We ran HSEsol on Ga14ZnGeN16 [#115] and found that its unit cell volume (64 atoms) is 714.2 Å³.
When ilmenite TiFeO3 [#148] is calculated with optB86b-vdW, the volume of the conventional unit cell (hexagonal axes) is 308.1 Å³ and the number of atoms in the cell is 30.
We ran revTPSS on Ni6NbZr [#187] and found that its cell volume is 97.92 Å³ and its number of atoms in the cell is 8.
We ran PET-OMat-S (machine-learned potential) on AlIn3P4 [#166] and found that its cell volume (hexagonal axes) is 476.5 Å³, its number of formula units Z is 3 and its volume per atom is 19.85 Å³.
When La4Te2SeS [#10] is calculated with HSEsol, the cell volume (8 atoms) is 234.2 Å³.
When elpasolite CuNaK2F6 is calculated with DFT-PBEsol, the unit cell volume (40 atoms) is 557.2 Å³.
We ran r²SCAN+rVV10 on W2HfS2Se4 [#156] and found that its cell volume V is 190.2 Å³, its number of formula units Z is 1 and its volume per atom is 21.13 Å³.
We ran r²SCAN+rVV10 on CdLiPO4 [#82] and found that its unit cell volume is 158.8 Å³ and its number of atoms in the cell is 14.
When Pb3TeSeBr2 [P-1] is calculated with DFT-PBEsol, the volume of the unit cell (Z = 2) is 487.5 Å³.
We ran DFT-r2SCAN on Cu3AuNi2 [#123] and found that its conventional cell volume is 72.47 Å³ and its number of atoms in the cell is 6.
We ran DFT-r2SCAN on GaHoO3 [#63] and found that its unit cell volume is 213.8 Å³ and its number of formula units Z is 4.
When LaB6 [Pm-3m] is calculated with DFT-r2SCAN, the unit cell volume is 71.61 Å³, the number of formula units Z is 1 and the volume per atom is 10.23 Å³.
When OsHfGe [#189] is calculated with DFT-r2SCAN, the conventional cell volume is 146.6 Å³ and the number of formula units Z is 3.
When CaAs2O6 [#146] is calculated with DFT-r2SCAN, the cell volume (hexagonal axes) is 995.5 Å³, the number of formula units Z is 9 and the volume per atom is 12.29 Å³.
We ran PET-OMAD-S+D3(BJ) (machine-learned potential) on MoHfO5 [#6] and found that its unit cell volume is 92.07 Å³ and its number of formula units Z is 1.
When BiInS2 [#8] is calculated with DFT (LDA), the cell volume V (Z = 2) is 200.3 Å³.
When Si2GeSn [#25] is calculated with PET-MAD-S 1.6 (machine-learned potential), the volume of the unit cell is 96.50 Å³ and the number of atoms in the cell is 4.
When Pb2Mn [#140] is calculated with DFT-PBEsol (remark: not the ground state), the volume of the unit cell is 268.7 Å³, the number of formula units Z is 4 and the volume per atom is 22.39 Å³.
When CaTe [#194] is calculated with DFT-r2SCAN, the volume of the conventional unit cell (4 atoms) is 159.4 Å³ and the volume per atom is 39.85 Å³.
When CuCNSe [#186] is calculated with r²SCAN+D3(BJ), the volume of the conventional unit cell (Z = 2) is 153.2 Å³.
When SnPb5S6 [P-31m] is calculated with optPBE-vdW, the unit-cell volume is 329.3 Å³, the number of formula units Z is 1 and the volume per atom is 27.44 Å³.
When Sc3Y2N5 [I4/mmm] is calculated with PET-OMAD-S (machine-learned potential), the cell volume V is 249.9 Å³, the number of atoms in the cell is 20 and the volume per atom is 12.49 Å³.
We ran DFT-r2SCAN on rock-salt BiSe and found that its cell volume V (8 atoms) is 229.3 Å³.
We ran vdW-DF-cx on BiSb2Te3 [#164] and found that its unit cell volume (Z = 2) is 392.5 Å³.
We ran DFT-r2SCAN on W2Pr2O9 [#14] and found that its cell volume is 679.6 Å³ and its number of formula units Z is 4.
When NiBrI [#160] is calculated with rev-vdW-DF2, the conventional cell volume (hexagonal axes) is 229.0 Å³ and the number of formula units Z is 3.
We ran DFT-PBEsol on Ga3PAsSb [Imm2] and found that its cell volume V is 283.1 Å³ and its number of formula units Z is 2.
When SnTiScN [#187] is calculated with DFT-r2SCAN, the unit-cell volume is 124.8 Å³, the number of atoms in the cell is 8 and the volume per atom is 15.60 Å³.
When In2IrLi [#225] is calculated with PET-OMAD-S (machine-learned potential), the unit-cell volume (Z = 4) is 267.9 Å³ and the volume per atom is 16.74 Å³.
When ReBi2O6 [#41] is calculated with DFT-r2SCAN, the unit-cell volume (36 atoms) is 478.4 Å³.
When Ga3InPAs3 [#25] is calculated with DFT-r2SCAN, the unit cell volume is 187.2 Å³, the number of atoms in the cell is 8 and the volume per atom is 23.39 Å³.
When AlAgTi [#156] is calculated with DFT-r2SCAN, the volume of the conventional unit cell is 49.78 Å³ and the number of atoms in the cell is 3.